Computed values

compound	symmetry	method	result
HgTe	P6$_{3}$mc, No. 186	LDA	cell volume (Z = 6) 412.9 Å³; volume per atom 34.41 Å³
Ti$_{4}$Ru$_{3}$Ag	Fmmm, No. 69	r2SCAN	unit cell volume 963.8 Å³; number of atoms in the cell 64
Cs$_{3}$SeO$_{4}$F	P$\bar{4}$3m, No. 215	SevenNet-0 (machine-learned potential)	cell volume 230.8 Å³; number of atoms in the cell 9
body-centered cubic Au	-	PET-OMAD-S (machine-learned potential)	cell volume V (2 atoms) 33.96 Å³; volume per atom 16.98 Å³
Al5P3O3	Pmm2	r2SCAN	cell volume V (Z = 1) 196.5 Å³
Mo3S3SeTe2	Cm	rev-vdW-DF2	unit cell volume 376.0 Å³; number of atoms in the cell 18
CsAsF6	R-3	r2SCAN	volume of the conventional unit cell (hexagonal axes) 410.9 Å³; number of atoms in the cell 24
KPBr$_{4}$	P2$_{1}$/c, No. 14	r²SCAN+rVV10	unit cell volume (24 atoms) 790.3 Å³
CoPtPd2Si5	P3m1	PBEsol	unit cell volume 135.7 Å³; number of atoms in the cell 9; volume per atom 15.08 Å³
ScZrIr2Ga4	Amm2	r2SCAN	volume of the conventional unit cell 266.2 Å³; number of atoms in the cell 16; volume per atom 16.64 Å³
PdTeSe	P-3m1	r²SCAN+D3(BJ)	unit-cell volume 263.5 Å³; number of formula units Z 4
KGeF$_{2}$Cl	P2$_{1}$/m, No. 11	PBEsol	unit cell volume 216.6 Å³; number of atoms in the cell 10; volume per atom 21.66 Å³
Ga$_{8}$SnGeO$_{16}$	P$\bar{1}$, No. 2	r2SCAN	conventional cell volume 293.6 Å³; number of formula units Z 1
NaGdIn$_{2}$Br$_{6}$	C2, No. 5	r²SCAN+rVV10	cell volume (Z = 2) 717.2 Å³; volume per atom 35.86 Å³
Ti$_{10}$Bi$_{3}$O$_{5}$	C2/m, No. 12	r2SCAN	unit cell volume 1171 Å³; number of formula units Z 4
hcp Mg	P63/mmc	CHGNet 0.3.0 (machine-learned potential)	volume of the conventional unit cell 45.69 Å³; number of atoms in the cell 2
Cs$_{2}$Pb$_{3}$S$_{4}$	C2/c, No. 15	r²SCAN+rVV10	cell volume V 1184 Å³; number of formula units Z 4
HgCd$_{2}$Te$_{2}$Se	I$\bar{4}$m2, No. 119	r²SCAN+rVV10	volume of the unit cell (12 atoms) 389.8 Å³
Pt$_{3}$AuSb$_{8}$	R$\bar{3}$, No. 148	PET-MAD-S 1.6 (machine-learned potential)	cell volume (hexagonal axes) 848.8 Å³; number of atoms in the cell 36
Pt$_{3}$Ag	Cmmm, No. 65	HSE06	unit-cell volume 124.1 Å³; number of formula units Z 2
Pt$_{3}$Se$_{2}$S$_{6}$	P1, No. 1	r2SCAN	unit-cell volume 206.0 Å³; number of atoms in the cell 11; volume per atom 18.72 Å³
Zn$_{2}$Co$_{3}$O$_{8}$	C2/m, No. 12	r2SCAN	cell volume 252.7 Å³; number of atoms in the cell 26
Bi2WO6	Aea2	HSE06	cell volume (36 atoms) 508.3 Å³; volume per atom 14.12 Å³
Cd$_{4}$ZnSTe$_{4}$	Cm, No. 8	vdW-DF	volume of the unit cell 693.7 Å³; number of formula units Z 2; volume per atom 34.69 Å³
Sr$_{2}$Pt$_{7}$AlP$_{3}$	I$\bar{4}$m2, No. 119	r2SCAN	volume of the unit cell 451.4 Å³; number of atoms in the cell 26; volume per atom 17.36 Å³
PbLu$_{2}$S$_{4}$	Pnma, No. 62	r2SCAN	unit cell volume 658.8 Å³; number of formula units Z 4
Li$_{2}$TlSb	Fm$\bar{3}$m, No. 225	r2SCAN	unit cell volume (Z = 4) 349.9 Å³
ordered Sn$_{0.9375}$Si$_{0.0625}$H$_{4}$	P1, No. 1	rev-vdW-DF2	unit cell volume (80 atoms) 1287 Å³
BeCdSn$_{2}$P$_{4}$	I$\bar{4}$, No. 82	r²SCAN+rVV10	volume of the unit cell 357.0 Å³; number of atoms in the cell 16
WRh$_{4}$Pt$_{4}$	I4/mmm, No. 139	MACE-MPA-0 (machine-learned potential)	cell volume V 269.2 Å³; number of formula units Z 2
CoCu$_{7}$	P2/m, No. 10	PET-OMat-S (machine-learned potential)	unit-cell volume (8 atoms) 93.32 Å³; volume per atom 11.66 Å³
Au$_{2}$ZnSnS$_{4}$	I$\bar{4}$, No. 82	r2SCAN	conventional cell volume (16 atoms) 360.6 Å³; volume per atom 22.54 Å³